## zinc zirconium titanium nitride Zn₂ZrTiN₄ in Pc
r²SCAN results
magnetic moment: 0.00 μB per formula unit

## lead gold sulfide PbAu₂S₂ in C2/c
r²SCAN+rVV10 results
magnetic moment: 0.00 μB per formula unit

## strontium erbium gold selenide SrErAuSe₃ in Cmcm
r²SCAN+rVV10 results
remark: 4f moments left out
magnetic moment: 0.00 μB per formula unit

## Au2SnBr6 in Fddd
r²SCAN+rVV10 results
magnetic moment: 0.00 μB per formula unit

## BaLuMgO₅B in P4bm
r²SCAN results
magnetic moment: 0.00 μB per formula unit

## Co-Fe-Pd-Ni compound CoFePdNi₅ in P4/mmm
PBEsol results
remark: another spin order may be lower
magnetic moment: 8.37 μB per formula unit

## magnesium molybdenum oxide Mg₄Mo₂O₉ in C2/c
r²SCAN+U results
magnetic moment: 2.00 μB per formula unit

## defect chalcopyrite CdIn2Te4 in I-4
r²SCAN+rVV10 results
magnetic moment: 0.00 μB per formula unit

## FeCuLuBaO₅ in P4mm
rSCAN results
remark: not the ground state
magnetic moment: 4.87 μB per formula unit

## barium manganese oxide Ba₂MnO₃ in Immm
PBEsol+U results
remark: another spin order may be lower
magnetic moment: 3.59 μB per formula unit

## PuAg₃I₂Cl₆ in C2/m
r²SCAN+U results
magnetic moment: 3.1 μB per formula unit

## pyrochlore Hf₂Gd₂O₇
HSE06 results
magnetic moment: 0.00 μB per formula unit

## NaBaSnTaO6 in P42/mmc
HSE06 results
magnetic moment: 0.00 μB per formula unit

## K₃TeSeSCl in Pm
r²SCAN+rVV10 results
magnetic moment: 0.00 μB per formula unit

## Sc-Ag-Al compound ScAg₂Al in Fm3̄m
r²SCAN results
magnetic moment: 0.00 μB per formula unit

## titanium tantalum selenide TiTa₂Se₄ in C2/m
BEEF-vdW results
magnetic moment: 1.30 μB per formula unit

## AcB3S6 in R3
r²SCAN results
magnetic moment: 0.00 μB per formula unit

## WMnSrBaO₆ in F4̄3m
r²SCAN+U results
magnetic moment: 0.00 μB per formula unit

## Li2Cd3GeTe3Se2S in Cm
r²SCAN+rVV10 results
magnetic moment: 0.00 μB per formula unit

## niobium molybdenum oxide NbMoO₄ in P2/c
r²SCAN+U results
magnetic moment: 0.00 μB per formula unit

## Co-Cu compound CoCu in P6̄m2
PBEsol results
magnetic moment: 1.60 μB per formula unit

## C₈H₇CoN₃OS₂ in P1̄
r²SCAN+rVV10 results
magnetic moment: 0.00 μB per formula unit

## Sr-Ni compound Sr₂Ni₁₇ in R3̄m
r²SCAN results
magnetic moment: 10.28 μB per formula unit

## cobalt palladium telluride Co₃Pd₉Te₈ in R32
r²SCAN results
magnetic moment: 0.00 μB per formula unit